Q: What does PBE give for anatase HfO2 (I41/amd)?
A: The unit cell volume is 171.4 Å³ and the number of atoms in the cell is 12.

Q: What does r2SCAN+U give for Rb2CrCl5 (P4/mmm)?
A: The unit-cell volume (8 atoms) is 243.0 Å³ and the volume per atom is 30.37 Å³.

Q: What does PBE give for NbO4Ti (I-4m2)?
A: The volume of the conventional unit cell is 150.7 Å³ and the number of formula units Z is 2.

Task: estimate the CAM-B3LYP+SOC result for CuAu-type CuInS2.
Answer: unit cell volume (4 atoms) 87.22 Å³

Q: What does PBE give for CoLa2RhZn2 (Pnma)?
A: The cell volume (Z = 4) is 485.5 Å³.

Q: What does SevenNet-l3i5 (machine-learned potential) give for Bi2S3 (P-42_1c)?
A: The volume of the unit cell (20 atoms) is 621.7 Å³.

Q: What does rSCAN give for ellisite (AsS3Tl3)?
A: The conventional cell volume (hexagonal axes, Z = 3) is 580.0 Å³ and the volume per atom is 27.62 Å³.

Q: What does PET-MAD-S 1.6 (machine-learned potential) give for CdS (P3m1)?
A: The unit-cell volume is 1014 Å³, the number of formula units Z is 20 and the volume per atom is 25.36 Å³.

Task: estimate the PET-OMAD-S (machine-learned potential) result for Au2InScSi2 (P-6m2).
Answer: cell volume (6 atoms) 107.8 Å³

Q: What does PET-OMat-S+D3(BJ) (machine-learned potential) give for GeSi2N4 (P21/m)?
A: The volume of the conventional unit cell (Z = 2) is 155.3 Å³.

Q: What does PBEsol give for Ag3Pd3Sn2 (Pm)?
A: The unit cell volume (8 atoms) is 134.2 Å³ and the volume per atom is 16.77 Å³.

Task: estimate the HSE06 result for O3ReSr (Pm-3m).
Answer: volume of the unit cell 62.65 Å³, number of formula units Z 1 and volume per atom 12.53 Å³